Calculated properties

We ran r2SCAN meta-GGA on Ge7SSe5Te (space group R3m) (remark: doubtful: it relaxed to a cell whose proportions differ from the given one's by over 8%) and found that its lowest ω_opt(Γ) (< 0 if imaginary) is 26.86 cm⁻¹, its orientation-averaged phonon thermal conductivity at 300 K is 1.556 W/m·K, its basal-plane (⊥ c) lattice thermal conductivity at T = 300 K is 1.965 W/m·K, its c-axis κ_lat at 300 K is 0.738 W/m·K and its directionally averaged lattice thermal conductivity at 300 K without isotope scattering is 1.571 W/m·K.

When Mg2AgGe2 (space group #127) is calculated with r2SCAN meta-GGA, the volume-normalized absorption cross section of a small nanosphere in water (400–700 nm) is 13 μm²/μm³ and the volume-normalized absorption cross section of a small nanosphere in water (700–1350 nm) is 5.3 μm²/μm³.

We ran r2SCAN meta-GGA on TaFeRuGa (space group #216) and found that its energy separation ΔE to the next valence band is 0.00 eV.

We ran r2SCAN meta-GGA on β-zinc molybdate (biaxially strained by -1.5% in the (100) plane) and found that its strain-induced change in total energy is 3.789 meV per atom and its mean in-plane normal stress in the tension-positive convention is -3.781 GPa.

We ran r2SCAN meta-GGA on Zr4CuZn (space group #124) and found that its interband contribution to ε_2 at 0.5 eV is 100, its interband contribution to ε_2 at 0.75 eV is 62, its interband contribution to ε_2 at 1 eV is 49, its interband contribution to ε_2 at 1.25 eV is 44, its interband contribution to ε_2 at 1.5 eV is 33 and its interband contribution to ε_2 at 2 eV is 18.

We ran r2SCAN meta-GGA on Ba2MnS3F2 (space group #62) and found that its E_above_hull is 76 meV per atom, its cohesive energy is 4.66 eV atom⁻¹ and its mass per unit volume is 4.24 g/cm³.

When In2Cr3F8 (space group #2) is calculated with r2SCAN+U+rVV10 and HSE06, the highest LO frequency of the IR-active modes is 594 cm⁻¹.

We ran r2SCAN meta-GGA on the Al4SnO8(2 0 -1) surface (space group #12) and found that its surface formation energy is 0.99 J m-2.

When Pb4Hf3O10 (space group #139) is calculated with r2SCAN meta-GGA, the mass per unit volume is 10.23 g/cm³, the mean NN distance is 2.197 Å, the lattice parameter a is 4.114 Å, the c lattice constant is 29.24 Å and the mean distance between the Pb site and its first-shell neighbors is 2.862 Å.

When electrons in the conduction band of Th(NO3)2(OH)2·2H2O (space group #15) is calculated with r2SCAN+SOC (remark: The electrons are so heavy that they may hop rather than move in bands, which the calculation assumes), the maximum S²σ/τ at 300 K is 6.0 ×10¹⁰ W/(m K² s), the maximum S²σ/τ at 600 K is 7.3 ×10¹⁰ W/(m K² s) and the maximum S²σ/τ at 900 K is 7.4 ×10¹⁰ W/(m K² s).

We ran r2SCAN meta-GGA on SrRh3Al2 (space group #191) and found that its mean Bader effective charge Q_B of Sr is 1.38 e, its mean Bader effective charge Q_B of Rh is -1.65 e and its mean Bader effective charge Q_B of Al is 1.79 e.

When SrCuGa2Sn (space group #44) is calculated with r2SCAN meta-GGA, the average DOS within approximately ±0.2 eV of the Fermi level is 0.341 states/eV per atom, the Drude ħω_p (rms average over x, y and z) is 5.603 eV and the (ρλ)_avg over directions is 14.23 10⁻¹⁶ Ω m².

When positive charge carriers (holes) in copper tungsten selenide (Cu2WSe4) (space group #111) is calculated with HSE06+SOC, the Seebeck coefficient at 900 K and a carrier concentration of 1e+18 cm⁻³ is 734 μV/K, the Seebeck coefficient at 900 K and a carrier concentration of 1e+19 cm⁻³ is 536 μV/K, the Seebeck coefficient at 900 K and a carrier concentration of 1e+20 cm⁻³ is 340 μV/K and the Seebeck coefficient at 900 K and a carrier concentration of 1e+21 cm⁻³ is 156 μV/K.

We ran r2SCAN+rVV10 on Tl2Ag2UTe4 (space group C2/m) and found that its E_above_hull is 0.0 meV per atom, its cohesive energy is 3.54 eV atom⁻¹, its mass per unit volume is 8.24 g/cm³ and its formation energy E_f calculated with spin–orbit coupling (SOC) is -0.498 eV atom⁻¹.

We ran r2SCAN+rVV10 on the monoclinic barium bismuthate(1 1 -1) surface (space group #12) and found that its surface formation energy is 0.69 J m-2.

When ordered Ba1.5Sr0.5Si (space group #26) is calculated with HSE06+SOC, the thermoelectric power of the undoped crystal at 300 K with density-of-states scattering is -497 μV/K, the thermoelectric power of the undoped crystal at 600 K with density-of-states scattering is -344 μV/K and the thermoelectric power of the undoped crystal at 900 K with density-of-states scattering is -284 μV/K.

When nickel dissolved at low concentration in titanium trialuminide (TiAl3) (space group #139) is calculated with r2SCAN meta-GGA (remark: it replaces Al; with a chemical potential of -0.34 eV for the replaced atom), the solution energy relative to the elemental solute is -0.57 eV.

We ran r2SCAN meta-GGA on the (F_i + B_Si) complex in 4H-silicon carbide (space group #186) (remark: B_Si–F_i can rearrange into a lower defect; at or just beyond a band edge in HSE06) and found that its ε(+1/0) − E_v is -0.21 eV.

We ran r2SCAN+U+rVV10 on CdI2-type nickel dioxide and found that its B_0 is 85 GPa.

When SrPt2As2 (space group #14) is calculated with HSE06 hybrid DFT, the calculated minimum direct band gap is 1.16 eV and the decomposition energy (negative if stable) is 21 meV per atom.

We ran r2SCAN meta-GGA on RbH2I3O9 (space group #1) and found that its elastic modulus c44 is 14.4 GPa, its elastic modulus c55 is 12.5 GPa, its elastic modulus c66 is 16.7 GPa, its elastic modulus c14 is 0.8 GPa, its elastic modulus c15 is -3.0 GPa and its elastic modulus c16 is 4.4 GPa.

When MnCoIr6 (space group P4/mmm) is calculated with r2SCAN meta-GGA, the B_0 is 300 GPa.

When O 1s in wolframite-type magnesium molybdate is calculated with HSE06 hybrid DFT, the binding energy relative to the valence band maximum is 526.51 eV.

We ran r2SCAN with HSE06's opening on the amorphous SiO2/largely crystalline HfO2 stack with an Sr–V oxide layer, 50% Sr and 50% V (remark: a learned potential made the glass) and found that its calculated slab bandgap is 3.234 eV.

We ran r2SCAN+U on Mn5Cr(PO4)6 (space group #1) and found that its EFG V_zz (Cr) is 1.50 ×10²¹ V/m², its EFG asymmetry parameter η at the Cr site is 0.41, its absolute value of the nuclear quadrupole coupling constant of chromium is 5.42 MHz and its highest NQR transition frequency for Cr is 2.79 MHz.

We ran DFT (PBEsol) on Cd2TlPN4 (space group Pmn21) and found that its formation energy per atom is 0.07 eV atom⁻¹.

When Hf2S(0001)/KHoS2(10-14), lattice match 4 is calculated with r2SCAN+rVV10 (remark: this method failed a lab check: work of separation), the W_sep is 1.23 J m-2.

We ran r2SCAN meta-GGA on MgAl2GeO6 (space group #148) and found that its B_0 is 219 GPa.

We ran r2SCAN+rVV10 on Fr3AuSe2 (space group #167) and found that its E_above_hull is 0.0 meV per atom, its mass per unit volume is 6.28 g/cm³ and its formation energy E_f calculated with spin–orbit coupling (SOC) is -1.057 eV atom⁻¹.

We ran r2SCAN+rVV10 on C30H25BBr3N6Tl (space group R3) and found that its EFG V_zz (Br) is 77.4 ×10²¹ V/m², its EFG asymmetry parameter η at the Br site is 0.06, its absolute value of the nuclear quadrupole coupling constant of bromine is 578 MHz and its highest NQR transition frequency for Br is 289 MHz.

When alumina (Al2O3) (space group #12) is calculated with r2SCAN meta-GGA, the highest LO frequency of the IR-active modes is 950 cm⁻¹.

We ran DFT (PBEsol) on Sc4As3Se (space group #221) and found that its lowest ω_opt(Γ) (< 0 if imaginary) is 103.4 cm⁻¹, its dimensionless electron–phonon coupling λ_el-ph is 0.190 and its electron mean free path at 300 K is 13.25 nm.